Simulation summary

At the r2SCAN+rVV10 level, Y2ZrN2S2 in C2/m, monoclinic shows a cell volume V of 515.8 Å³ and a number of formula units Z of 4.
At the PBEsol level, lithium zinc iodide in Cmmm, orthorhombic shows a cell volume V (Z = 2) of 398.6 Å³.
At the PET-OMat-S (machine-learned potential) level, CdPd in P-6m2 shows a cell volume V (2 atoms) of 35.98 Å³.
At the SevenNet-0 (machine-learned potential) level, SmLa in R-3m, rhombohedral shows a cell volume V (hexagonal axes, Z = 3) of 213.3 Å³.